Simulation summary

At the PBEsol with spin–orbit coupling level, intermetallic Zr3RhIrIn3 [P-6] shows a highest phonon energy ħω_max of 29 meV. At the r2SCAN level, CuWO3 (copper tungsten oxide) [R-3c] shows an average volume per atom of 10.7 Å^3/atom. At the r²SCAN+rVV10 level, RbDyZnTe3 [Cmcm] (at 300 K) shows an upper cut-off frequency enclosing 50% of the integrated spectral thermal conductivity κ(ω) of 33 cm^-1 and an upper cut-off frequency enclosing 90% of the integrated spectral thermal conductivity κ(ω) of 81 cm^-1. According to r²SCAN shifted to the HSE06 gap, BiMgO3 (bismuth magnesium oxide) [R3] has a theoretical absorption edge offset above E_g of 0.65 eV, an absorption threshold for vertical transitions at α = 10 μm⁻¹ of 2.63 eV, a direct absorption coefficient at 589 nm of 0.00 per μm and a η_max of an ideal 0.5 μm thick solar cell (direct transitions only) of 5.3 %. According to MS-PBEl, CaLaZr2O6 [R32] has an average volume per atom of 13.9 Å^3/atom. According to r²SCAN+rVV10, Mg3Zr4N7 (magnesium zirconium nitride) [Cmmm] has a bulk modulus B_0 of 217 GPa. At the r2SCAN level, the (110) surface of Be4SeS3 [Pmn21] shows a surface energy per unit area of 0.59 J m-2. At the r2SCAN level, ScTiSnN (scandium titanium tin nitride) [P6_3mc] shows a ⟨ε_2^inter⟩ (800–2500 nm) of 25. At the r²SCAN+rVV10 level, Cl2INY2 [C2/m] shows a n(Cl 3p) per atom summed over filled states of 5.4 and a centre of gravity of the occupied Cl 3p states with respect to the top of the valence band of -3.28 eV. At the r2SCAN level, Na2Sr3ZrO6 [C2/m] shows a magnitude of C_Q(Zr) of 4.38 MHz and a highest nuclear quadrupole resonance frequency of zirconium of 1.25 MHz. At the r²SCAN+rVV10 level, the (0001) β-gallium monoselenide surface shows a valence band maximum below the vacuum level of 5.73 eV. In the lab, GaSe (phase not stated) shows a surface ionisation energy of 5.4 eV. At the r²SCAN+rVV10 level, SrCaMgAs2 (strontium calcium magnesium arsenide) [Cmc2_1] shows a high-frequency edge of the phonon DOS of 327 cm^-1, a maximum longitudinal phonon frequency at the Gamma point of 322 cm^-1, an average phonon frequency ⟨ω⟩ of 162 cm^-1, a θ_D (from mean phonon frequency) of 311 K, a largest gap in the vibrational density of states (VDOS) of 6 cm^-1 and a ZPE of 30.1 meV per atom. According to r2SCAN, LiBa2OsN4 (lithium barium osmium nitride) [P2_1/m] has a N(E_F) with SOC of 0.29 per eV per atom. At the r²SCAN+rVV10 with HSE06 band edges level, Fm-3m CdO(100) with a Pm-3n V3Ge(100) overlayer (remark: this method failed a lab check: a barrier's change between two metals on one substrate) shows an E_c − E_F at the interface of -1.58 eV and an E_F − E_v at the interface of 2.46 eV. At the r²SCAN with spin–orbit coupling level, mobile holes (h⁺) in S2Sc2Se [Immm] shows a thermoelectric power (TEP) at 900 K with doping of 1e+18 per cubic centimetre of 694 uV/K, a thermoelectric power (TEP) at 900 K with doping of 1e+19 per cubic centimetre of 497 uV/K, a thermoelectric power (TEP) at 900 K with doping of 1e+20 per cubic centimetre of 307 uV/K and a thermoelectric power (TEP) at 900 K with doping of 1e+21 per cubic centimetre of 145 uV/K. At the HSE06 level, AtKMgNiO6 [P312] shows a size of the largest magnetic moment inside any nickel atomic sphere of 1.72 Bohr magnetons. According to LDA, Ba2SrMoO6 (barium strontium molybdenum oxide) [Fm-3m] has an average volume per atom of 15.2 Å^3/atom. At the HSE06 with spin–orbit coupling level, mobile holes (h⁺) in La3O14Sb3Zn2 [R-3m] shows a thermoelectric power (TEP) at 900 K with doping of 1e+18 per cubic centimetre of 752 uV/K, a thermoelectric power (TEP) at 900 K with doping of 1e+19 per cubic centimetre of 554 uV/K, a thermoelectric power (TEP) at 900 K with doping of 1e+20 per cubic centimetre of 356 uV/K and a thermoelectric power (TEP) at 900 K with doping of 1e+21 per cubic centimetre of 163 uV/K. According to r²SCAN+U, copper difluoride (CuF2) [Pbcn] has a formation enthalpy of -1.87 eV atom⁻¹. Experimentally, CuF2 (P21/c) has a formation enthalpy of -128.8 kcal/mol (single crystal, 298.15 K, fluorine combustion calorimetry). At the r2SCAN level, CGa4O4 [Cmc2_1] (at 600 K) shows a phonon frequency below which 50% of the heat is carried for a grain size of 100 nm of 78 cm^-1 and a phonon frequency below which 90% of the heat is carried for a grain size of 100 nm of 194 cm^-1. At the r2SCAN level, Ba3In(BO3)3 [R-3] shows a nearest-neighbour bond length d(B–O) of 1.37 Å, a nearest-neighbour bond length d(In–O) of 2.16 Å and a nearest-neighbour bond length d(Ba–O) of 2.68 Å. According to r²SCAN+rVV10, K3Ho3US8 [R-3m] (remark: 4f levels left out) has a theoretical energy band gap of 0.92 eV. According to r2SCAN, a Ga–Y defect pair (Ga_Hf–Y_Hf) in hafnium zirconate (HfZrO4) [Pc] (an ordered alloy) (remark: some electrons of Ga_Hf–Y_Hf(-4) may be the host's own; the host may rearrange around Ga_Hf–Y_Hf(-4)) has a metastable transition level ε(−3/−4) measured from the VBM of 4.56 eV. At the r2SCAN level, intermetallic LaYPt10 [Pmmm] shows a L* (CIELAB colour) of 84, an a* of -2, a CIE b* of 4 and a C*_ab of 5.